{"formula": "hexagonal Ca3As2P", "sg": "P-62m, hexagonal", "xc": "r2SCAN+rVV10", "B/G ratio": 1.55, "longitudinal speed of sound [km s⁻¹]": 5.53, "shear wave velocity [km s⁻¹]": 3.26, "average sound velocity [km s⁻¹]": 3.61, "T_Debye [K]": 367, "κ_min [W m-1 K-1]": 0.78}
{"formula": "RhSn4S8", "sg": "R-3m", "xc": "r2SCAN meta-GGA", "remark": "metallic, and in good metals electrons carry most of the heat", "B/G ratio": 1.59, "longitudinal speed of sound [km s⁻¹]": 4.66, "shear wave velocity [km s⁻¹]": 2.72, "average sound velocity [km s⁻¹]": 3.02, "T_Debye [K]": 320, "κ_min [W m-1 K-1]": 0.71}
{"formula": "orthorhombic LaRbF4", "sg": "Pnma, orthorhombic", "xc": "r2SCAN meta-GGA", "B/G ratio": 2.31, "longitudinal speed of sound [km s⁻¹]": 4.35, "shear wave velocity [km s⁻¹]": 2.28, "average sound velocity [km s⁻¹]": 2.55, "T_Debye [K]": 296, "κ_min [W m-1 K-1]": 0.76}
{"formula": "monoclinic GeAsP", "sg": "P2_1, monoclinic", "xc": "r2SCAN+rVV10", "B/G ratio": 1.19, "longitudinal speed of sound [km s⁻¹]": 4.08, "shear wave velocity [km s⁻¹]": 2.57, "average sound velocity [km s⁻¹]": 2.83, "T_Debye [K]": 298, "κ_min [W m-1 K-1]": 0.64}
{"formula": "Nb3TeBr4Cl3", "sg": "P3m1", "xc": "r2SCAN+rVV10", "B/G ratio": 1.68, "longitudinal speed of sound [km s⁻¹]": 3.05, "shear wave velocity [km s⁻¹]": 1.76, "average sound velocity [km s⁻¹]": 1.95, "T_Debye [K]": 196, "κ_min [W m-1 K-1]": 0.41}
{"formula": "tetragonal AlPd9Ta2", "sg": "P4/mmm, tetragonal", "xc": "r2SCAN meta-GGA", "remark": "metallic, and in good metals electrons carry most of the heat", "B/G ratio": 2.50, "longitudinal speed of sound [km s⁻¹]": 5.07, "shear wave velocity [km s⁻¹]": 2.59, "average sound velocity [km s⁻¹]": 2.90, "T_Debye [K]": 350, "κ_min [W m-1 K-1]": 0.94}
{"formula": "inverse spinel Zn2SnO4", "sg": "Imma", "xc": "r2SCAN meta-GGA", "B/G ratio": 2.51, "longitudinal speed of sound [km s⁻¹]": 6.24, "shear wave velocity [km s⁻¹]": 3.19, "average sound velocity [km s⁻¹]": 3.57, "T_Debye [K]": 470, "κ_min [W m-1 K-1]": 1.4}
{"formula": "monoclinic C3H6BiI2NS2", "sg": "C2/c, monoclinic", "xc": "r2SCAN+rVV10", "B/G ratio": 2.31, "longitudinal speed of sound [km s⁻¹]": 2.20, "shear wave velocity [km s⁻¹]": 1.15, "average sound velocity [km s⁻¹]": 1.29, "T_Debye [K]": 147, "κ_min [W m-1 K-1]": 0.37}
{"formula": "monoclinic Ag2PtPdBa8", "sg": "P2/m, monoclinic", "xc": "r2SCAN meta-GGA", "remark": "metallic, and in good metals electrons carry most of the heat", "B/G ratio": 2.23, "longitudinal speed of sound [km s⁻¹]": 2.36, "shear wave velocity [km s⁻¹]": 1.25, "average sound velocity [km s⁻¹]": 1.40, "T_Debye [K]": 115, "κ_min [W m-1 K-1]": 0.21}
{"formula": "orthorhombic NiSc4Si8", "sg": "Pmm2, orthorhombic", "xc": "r2SCAN meta-GGA", "remark": "metallic, and in good metals electrons carry most of the heat", "B/G ratio": 1.28, "longitudinal speed of sound [km s⁻¹]": 7.44, "shear wave velocity [km s⁻¹]": 4.60, "average sound velocity [km s⁻¹]": 5.08, "T_Debye [K]": 597, "κ_min [W m-1 K-1]": 1.4}
{"formula": "hexagonal ZrHfGe", "sg": "P-62m, hexagonal", "xc": "r2SCAN meta-GGA", "remark": "metallic, and in good metals electrons carry most of the heat", "B/G ratio": 1.64, "longitudinal speed of sound [km s⁻¹]": 5.06, "shear wave velocity [km s⁻¹]": 2.94, "average sound velocity [km s⁻¹]": 3.26, "T_Debye [K]": 358, "κ_min [W m-1 K-1]": 0.83}
{"formula": "monoclinic IrRh2Mg8", "sg": "C2/m, monoclinic", "xc": "r2SCAN meta-GGA", "remark": "metallic, and in good metals electrons carry most of the heat", "B/G ratio": 2.25, "longitudinal speed of sound [km s⁻¹]": 4.87, "shear wave velocity [km s⁻¹]": 2.57, "average sound velocity [km s⁻¹]": 2.88, "T_Debye [K]": 332, "κ_min [W m-1 K-1]": 0.84}